crystal	symmetry	system	theory	B0 [GPa]	observed
Y₄Pt₃Ag	Pm	-	r²SCAN	99	-
TiPdGe	P6̄2m	-	r²SCAN	163	-
Pd₃Pt₄Cu	C2/m	-	r²SCAN	226	-
AgAlS₂	R3̄m	-	r²SCAN	78	-
KFeAs₂O₇	P1̄	-	r2SCAN+U	43	-
CaTiV(PO₄)₃	Cc	-	r2SCAN+U	136	-
CaAg2In2	C2/m	-	r²SCAN	53	-
CaCdPH	R3̄m	-	PBEsol	56	-
rock-salt SrO	Fm-3m	-	r²SCAN	94	bulk modulus 88 GPa (rocksalt, adiabatic)
Sr3Os2O9	R-3m	-	r²SCAN	125	-
CdGa2SnP4	I-42m	-	r2SCAN+rVV10	78	-
Ti₆Ge₂Pt	P6̄2m	-	r²SCAN	145	-
Ni₃Cu₄	C2/m	-	MEAM (force field)	151	-
MnAl₂Ge	Cmcm	-	r²SCAN	100	-
BiMn₂O₆	P3̄1m	-	r2SCAN+U	176	-
Nb2NiSi2	C2/m	-	r²SCAN	214	-
ordered LaAg₂In₀.₅Al₁.₅	P4̄m2	-	r²SCAN	80	-
NpPt₂Zn₄	P4₂/mnm	-	r²SCAN	119	-
ScTaO₄	I4̄m2	-	LDA	188	-
AcAgOS	P4/nmm	-	r²SCAN	74	-
LaY2InN	P4/mmm	-	r²SCAN	83	-
LaYIn6	P4/mmm	-	r²SCAN	58	-
wurtsalt ZnZrN₂	-	-	PBEsol	194	-
RbLaSiS₄	Pnma	-	r2SCAN+rVV10	27	-
MnZrO₃	R3c	-	r2SCAN+U	176	-
LiBaOH	P4/nmm	-	LDA	64	-
W₂Pt₂AlCu	P4mm	(1,1) superlattice	MACE-MPA-0 (machine-learned potential)	192	-
Ti₂Pt₉Sn	P4/mmm	-	r²SCAN	241	-
B2 ScAg	-	-	r²SCAN	89	-
PdP₂	C2/c	-	PBEsol	123	-
Cu₃ScO₆	Cmmm	-	r2SCAN+U	191	-
La2Zr2O7	Fd-3m	-	r²SCAN	170	bulk modulus 171 GPa (pyrochlore, 298 K, value for fully dense material, ultrasonic pulse-echo)